NaAuS [P42/ncm]
functional: DFT-PBE
density: 5.82 g/cm³
energy above competing phases: 25 meV/atom
cohesive energy: 3.06 eV/atom

cubic Na₃TaTe₄ [I4̄3m]
functional: r2SCAN+rVV10
density: 5.00 g/cm³
cohesive energy: 3.46 eV/atom

monoclinic HgS [C2/c]
functional: r2SCAN+rVV10
density: 7.94 g/cm³
cohesive energy: 2.12 eV/atom
lab value: HgS (cinnabar, P3121): density = 8.18 g/cm³ (298 K, approximate); HgS (phase not stated): cohesive energy = 391 kJ/mol (heats of formation)

trigonal TlInTe [P3̄m1]
functional: DFT-PBEsol
density: 7.79 g/cm³
states at Fermi level: 0.25 per eV per atom

LaIrGe2 [Cmcm]
functional: DFT-r2SCAN
density: 9.48 g/cm³
energy above competing phases: -42 meV/atom
cohesive energy: 5.60 eV/atom
states at Fermi level: 0.45 per eV per atom

rhombohedral Sr₂Mg₁₁Cd₆ [R3̄m]
functional: DFT-r2SCAN
density: 4.02 g/cm³
energy above competing phases: 15 meV/atom
cohesive energy: 1.67 eV/atom
states at Fermi level: 0.44 per eV per atom

trigonal Li₃TmZn₅ [P3̄m1]
functional: DFT-r2SCAN
density: 6.01 g/cm³
energy above competing phases: 20 meV/atom
states at Fermi level: 0.38 per eV per atom

tetragonal BaMn₂Cu₂As₃ [P4̄m2]
functional: DFT-r2SCAN
density: 6.17 g/cm³
energy above competing phases: 48 meV/atom
cohesive energy: 3.70 eV/atom
states at Fermi level: 0.23 per eV per atom

monoclinic LiSr₃MgAs₃ [Pm]
functional: DFT-r2SCAN
density: 3.95 g/cm³
energy above competing phases: 36 meV/atom
cohesive energy: 3.38 eV/atom

Rb3As [Fm-3m]
functional: r2SCAN+rVV10
density: 3.76 g/cm³
energy above competing phases: 17 meV/atom
cohesive energy: 1.79 eV/atom

tetragonal LuZrCN [P4/mmm]
functional: DFT-r2SCAN
density: 9.24 g/cm³
energy above competing phases: 51 meV/atom
cohesive energy: 7.09 eV/atom
states at Fermi level: 0.07 per eV per atom

trigonal CaZn₂As₂ [P3̄m1]
functional: DFT-r2SCAN
density: 5.12 g/cm³
energy above competing phases: -95 meV/atom
cohesive energy: 2.96 eV/atom
lab value: density = 5.06 g/cm³ (CaAl2Si2 type, X-ray density, X-ray diffraction)

tetragonal BaCoS₂ [I4̄2d]
functional: DFT-r2SCAN
density: 4.55 g/cm³
energy above competing phases: 84 meV/atom
cohesive energy: 4.55 eV/atom

Ge2ICl3 [Pm]
functional: DFT-r2SCAN
density: 2.92 g/cm³
energy above competing phases: 25 meV/atom
cohesive energy: 2.89 eV/atom

tetragonal MnI₂·2H₂O [I4̄m2]
functional: r2SCAN+rVV10
density: 3.84 g/cm³
energy above competing phases: 16 meV/atom
cohesive energy: 3.35 eV/atom

orthorhombic YbCl₂ [Pnnm]
functional: DFT-r2SCAN
density: 4.84 g/cm³
energy above competing phases: -321 meV/atom
cohesive energy: 4.15 eV/atom
lab value: YbCl2 (SrI2 type, Pbca): density = 5.303 g/cm³ (298 K, X-ray diffraction)

monoclinic TaSiI₄Cl₄ [Pm]
functional: r2SCAN+rVV10
density: 4.06 g/cm³
energy above competing phases: 33 meV/atom
cohesive energy: 3.42 eV/atom

monoclinic Ba₄PtN₂ [P2/m]
functional: r2SCAN+rVV10
density: 6.26 g/cm³
cohesive energy: 4.17 eV/atom
states at Fermi level: 0.077 per eV per atom

TlI-type SnS
functional: r2SCAN+rVV10
density: 5.25 g/cm³
energy above competing phases: 23 meV/atom
cohesive energy: 3.77 eV/atom
lab value: SnS (Pnma): cohesive energy = 682 kJ/mol (heats of formation); SnS (herzenbergite, Pnma): density = 5.22 g/cm³

Tm4Pt7Al6 [Im-3m]
functional: DFT-PBE
density: 12.10 g/cm³
energy above competing phases: 3 meV/atom
states at Fermi level: 0.41 per eV per atom

monoclinic CsAsS₂ [P2₁/c]
functional: DFT-r2SCAN
density: 3.14 g/cm³
energy above competing phases: 46 meV/atom
cohesive energy: 3.12 eV/atom

rhombohedral Sr₂CuTaO₆ [R3̄]
functional: DFT-PBE
density: 6.80 g/cm³
cohesive energy: 5.71 eV/atom

1201-type TlSr₂CuO₅
functional: DFT-r2SCAN
density: 7.11 g/cm³
cohesive energy: 4.44 eV/atom
states at Fermi level: 0.32 per eV per atom

rhombohedral CsSrBi₆ [R3̄m]
functional: DFT-r2SCAN
density: 7.95 g/cm³
cohesive energy: 2.32 eV/atom
states at Fermi level: 0.629 per eV per atom

orthorhombic La₂Pt [Pnma]
functional: DFT-r2SCAN
density: 9.04 g/cm³
energy above competing phases: 15 meV/atom
cohesive energy: 5.41 eV/atom
states at Fermi level: 1.00 per eV per atom

Rb2C6I [P-3m1]
functional: DFT-r2SCAN
density: 3.56 g/cm³
energy above competing phases: 49 meV/atom
cohesive energy: 5.76 eV/atom
states at Fermi level: 0.25 per eV per atom

rhombohedral Ca₃CdBr₈ [R3̄m]
functional: r2SCAN+rVV10
density: 3.87 g/cm³
energy above competing phases: 8 meV/atom
cohesive energy: 3.63 eV/atom

rhombohedral VO [R3̄m]
functional: r2SCAN+U
density: 5.53 g/cm³
energy above competing phases: 34 meV/atom
lab value: VO (Fm-3m): density = 5.758 g/cm³

orthorhombic Li₂CdSiS₄ [Pmn2₁]
functional: r2SCAN+rVV10
density: 2.88 g/cm³
energy above competing phases: -30 meV/atom
cohesive energy: 3.85 eV/atom
lab value: density = 2.88 g/cm³ (orthorhombic, X-ray density)

tetragonal CaEuOTe [P4/nmm]
functional: DFT-r2SCAN
density: 5.78 g/cm³
energy above competing phases: 65 meV/atom
cohesive energy: 4.87 eV/atom
states at Fermi level: 0.13 per eV per atom

tetragonal Na₂MgGeTe₄ [I4̄2m]
functional: r2SCAN+rVV10
density: 4.63 g/cm³
energy above competing phases: 33 meV/atom
cohesive energy: 2.99 eV/atom

tetragonal KCrAs [P4/nmm]
functional: DFT-r2SCAN
density: 3.68 g/cm³
cohesive energy: 2.83 eV/atom
states at Fermi level: 0.39 per eV per atom